Computed values

Within derived from AMSET without the carriers' screening of phonons (r²SCAN's bands fitted to HSE06's, with spin-orbit coupling), and from the phonons' Boltzmann equation (r²SCAN+rVV10), Ga2SiTe (space group I-42d) (temperature: 300) is found to have a dimensionless figure of merit at 600 K, optimized over hole concentration, with the phonon thermal conductivity scaled from 300 K of 0.25.

AgGaGeS4 (space group I-4) was studied in derived from AMSET without the carriers' screening of phonons (r²SCAN's bands fitted to HSE06's, with spin-orbit coupling), and from the phonons' Boltzmann equation (r²SCAN), where its dimensionless figure of merit at 600 K, optimized over hole concentration, with the phonon thermal conductivity scaled from 300 K equals 0.301.

Within derived from AMSET without the carriers' screening of phonons (r²SCAN's bands fitted to HSE06's, with spin-orbit coupling), and from the phonons' Boltzmann equation (r²SCAN+rVV10), Ca3Ga2P4 (space group C2/c) is found to have a dimensionless figure of merit at 600 K, optimized over hole concentration, with the phonon thermal conductivity scaled from 300 K of 0.161.